Calculated properties

## AsS₂ in C2/m, no. 12
HSE06+D3 results
calculated minimum vertical band gap: 2.182 eV

## barium yttrium oxide in Cmcm, no. 63, electrons as charge carriers
r2SCAN+SOC results
thermopower S with 1e+18 carriers/cm³ at 600 K: -532 μV/K
thermopower S with 1e+19 carriers/cm³ at 600 K: -335 μV/K
thermopower S with 1e+20 carriers/cm³ at 600 K: -153 μV/K
thermopower S with 1e+21 carriers/cm³ at 600 K: -42 μV/K

## MnNi₆As in Fm3̄m, no. 225
r²SCAN results
ρ_calc: 8.92 g/cm³
energy above the convex hull of competing phases: 53 meV atom⁻¹
cohesive energy: 4.40 eV atom⁻¹
DOS(EF): 0.56 per eV per atom

## Ca₂Ni₇AlP₃ in I4̄m2, no. 119
r²SCAN results
main component Vzz of the EFG tensor at Ca: 1.14 ×10²¹ V/m²
asymmetry parameter η of the Ca EFG tensor: 0.11
Ca NQCC (absolute value): 1.13 MHz
highest Ca NQR frequency: 0.242 MHz
main component Vzz of the EFG tensor at Al: 0.02 ×10²¹ V/m²

## TbCo₄B in P6/mmm, no. 191
r²SCAN results
net magnetisation without the 4f contribution: 4.44 μB per formula unit
magnetic polarization J with 4f moments omitted: 0.70 T
percent spin polarization at the Fermi level excluding 4f moments: -28

## CuGa₅S₈ in C2, no. 5
r²SCAN results
closest Ga–S contact distance: 2.24 Å
closest Cu–S contact distance: 2.29 Å

## Hf₂RuN in Immm, no. 71
PBEsol+DMFT results
largest paramagnetic-state d-shell local moment at long times: 0.108 μ_B
largest equal-time local magnetic moment of any d shell: 1.514 μ_B
quasi-particle mass in units of the bare band mass: 1.075

## Li₃Cu₂Al₃ in R3m, no. 160
r²SCAN results
shear modulus G: 56 GPa
Young's modulus E: 135 GPa

## V₃CP(001) surface in Cmcm, no. 63, V termination above C
r²SCAN results
workfunction: 4.01 eV

## non-crystalline indium tin oxide (Sn/(In+Sn) = 0.21)
r²SCAN results
remark: a learned potential made the glass
dielectric constant κ (static): 15.657

## SrMgCu₂H₆ in C2/c, no. 15
r2SCAN shifted to the HSE06 gap results
calculated offset of the absorption onset above the band gap: 0.08 eV
photon energy hν at the 10 per micron onset of direct absorption: 3.30 eV
direct-transition absorption coefficient α(589 nm): 0.00 per μm
ideal solar cell efficiency η (thickness L = 0.5 μm, direct absorption): 11.9 %

## Na₂PdF₅ in C2/m, no. 12
r²SCAN results
E above hull: 10 meV atom⁻¹
cohesive energy: 3.61 eV atom⁻¹
ρ_calc: 3.48 g/cm³

## Y₂CuGe₂ in C2/m, no. 12
r²SCAN results
elastic tensor component C46: 3.5 GPa

## RuAsSe in P2₁, no. 4, O_Se, 2a (0.16, 0.37, 0.57), allowed μi giving the lowest defect ΔHf
r2SCAN with HSE06 band edges results
formation energy with the Fermi level at midgap: 1.48 eV

## Y₂Sc₂InN₅ in Immm, no. 71
LDA results
remark: doubtful: it includes the strain energy of another functional's geometry
ΔEf: -1.69 eV atom⁻¹

## Ac₄SiS₃ in I4/mmm, no. 139
r2SCAN+rVV10 results
interband imaginary permittivity ε″ at 0.5 eV: 14
interband imaginary permittivity ε″ at 0.75 eV: 8.1
interband imaginary permittivity ε″ at 1 eV: 4.8
interband imaginary permittivity ε″ at 1.25 eV: 5.4
interband imaginary permittivity ε″ at 1.5 eV: 5.3
interband imaginary permittivity ε″ at 2 eV: 5.4